ordered AlTa0.25Nb0.75O4 (Pm, no. 6)
functional: r²SCAN
cell volume per atom: 11.8 Å³/atom

Ru2CoPtNi2 (P4mm, no. 99)
functional: r²SCAN
remark: doubtful
cell volume per atom: 12.5 Å³/atom